Calculated properties

Formula, Space group, System, Functional, Remark, Result
Bi4YLa3, #65, -, r2SCAN+rVV10, -, Y–Bi nearest-neighbor distance 3.22 angstrom; La–Bi nearest-neighbor distance 3.27 angstrom
Cs2MoBr6, Fm-3m, "S substituting for Br, 1 in 24", r2SCAN, "doubtful: the cells may differ in a second way, such as a distortion that only some of them made, so their differences needn't come from the stated change", density of states within about 0.4 eV of the Fermi energy 0.249 states/eV per atom
C16H16O2, #14, -, r2SCAN+rVV10, -, V_zz(O) -18.2 ×10²¹ V/m²; (V_xx − V_yy)/V_zz at the O site 0.20; size of the O NMR quadrupolar coupling C_Q 11.3 MHz; position of the highest-frequency peak in the oxygen NQR spectrum 3.35 MHz
Al8Fe4Hf, #139, -, r2SCAN, -, orbital-resolved DOS at E_F for Hf 5d (eV⁻¹ per Hf atom) 0.66; orbital-resolved DOS at E_F for Fe 3d (eV⁻¹ per Fe atom) 0.72; orbital-resolved DOS at E_F for Al 3p (eV⁻¹ per Al atom) 0.15
W2B, #140, -, r2SCAN, -, shear modulus 168.4 GPa; modulus of elasticity in tension 435 GPa
TaGd2O5, #8, -, r2SCAN, the magnetic order is undecided, total magnetic moment per atom 0.00 Bohr magnetons per atom
TaLaO4, #88, -, HSE06, -, theoretical smallest direct gap 6.529 eV
Ba2RhPdBi4, Amm2, -, r2SCAN+rVV10, -, unscreened free-electron (Drude) plasma energy 2.96 eV; minimum unscreened plasma energy over polarizations 1.95 eV; lowest plasmon frequency 11.34 eV; plasmonic quality factor −ε_1/ε_2 at 633 nm 0.09; solar absorptance α_s (opaque) 47 %; visible light transmittance of a 10 nm film 35 %
C14H8N2, #4, pressurized to 3 GPa, SCC-DFTB+LJ (tight binding), doubtful: this method may have relaxed the cell to another structure than the given one, electron band mass 6.79 m0
ordered AlTeBr0.25Cl0.25I0.5, #1, -, MACE-MPA-0+D3(BJ) (machine-learned potential), without LO-TO splitting, highest optical phonon frequency at Γ 478 cm⁻¹
TiTaMn2, P4/mmm, -, r2SCAN, -, real part of the dielectric function at 633 nm 18; ε″(633 nm) 25
Sn2Cd2BaNa2, #166, -, r2SCAN, -, orbital-resolved DOS at E_F for Ba 5d (eV⁻¹ per Ba atom) 0.28; orbital-resolved DOS at E_F for Cd 4d (eV⁻¹ per Cd atom) 0.004; orbital-resolved DOS at E_F for Sn 5s (eV⁻¹ per Sn atom) 0.001; orbital-resolved DOS at E_F for Sn 5p (eV⁻¹ per Sn atom) 0.13
hexagonal GeSb2Te4, -, electrons, HSE06 with spin–orbit coupling, -, absolute Seebeck coefficient S(T = 900 K) at doping level N = 1e+19 cm⁻³ -141 uV/K; absolute Seebeck coefficient S(T = 900 K) at doping level N = 1e+20 cm⁻³ -204 uV/K; absolute Seebeck coefficient S(T = 900 K) at doping level N = 1e+21 cm⁻³ -135 uV/K
C8H19ClGaN, #2, -, HSE06, -, theoretical E_gap 5.97 eV
huntite-type GdFe3B4O12, -, -, r2SCAN+U, -, energy separation to the next valence band of the same spin 0.17 eV
CsHgCl2, I4/mmm, -, r2SCAN+rVV10, -, 450 nm reflectance 17 %; 550 nm reflectance 22 %; 633 nm reflectance 18 %; 650 nm reflectance 18 %
MnCuSr3O6, #15, -, r2SCAN+U, -, Pugh's ductility index (B/G) 1.75; longitudinal elastic wave velocity (v_l) 6.01 km/s; transverse sound velocity 3.42 km/s; average acoustic velocity 3.80 km/s; θ_Debye 479 K; amorphous limit of the lattice thermal conductivity 1.3 W/(m K)
ordered ZrAs0.75P0.25, #166, -, r2SCAN, -, V_zz(P) 0.15 ×10²¹ V/m²; (V_xx − V_yy)/V_zz at the P site 0.00
CdPb2S3, #139, "(110) biaxial strain, ε = +0.5%", HSE06, -, theoretical E_gap 0.88 eV
Cd2CuK3F9, #12, -, r2SCAN, -, energy separation to the next valence band of the same spin 0.64 eV
V-phase Ni4Ti4Si7, -, -, r2SCAN, -, "L* value 76; CIELAB a* (+ red, − green) 0.00; b* value 6; CIELAB chroma 6"
BiGe2Te4, #63, -, r2SCAN+rVV10, -, unscreened free-electron (Drude) plasma energy 2.72 eV; minimum unscreened plasma energy over polarizations 2.17 eV; lowest plasmon frequency 16.94 eV; plasmonic quality factor −ε_1/ε_2 at 633 nm 0.19; solar absorptance α_s (opaque) 36 %; visible light transmittance of a 10 nm film 13 %
TcCaO3, #62, -, r2SCAN shifted to the HSE06 gap, -, "theoretical absorption onset energy minus bandgap 0.20 eV; threshold energy for direct absorption of 10 per micrometer 3.13 eV; linear absorption coefficient (direct transitions, 589 nm) 0.00 per μm; ideal solar conversion efficiency of a 0.5 micron thick PV cell without phonon-assisted absorption 7.0 %"
CoSrKH6, #216, "Ca_K center, equilibrated with the crystal's decomposition phases", r2SCAN with HSE06 band edges, further charges may be stable, "E_f(q = +1, E_F = E_VBM) -3.77 eV"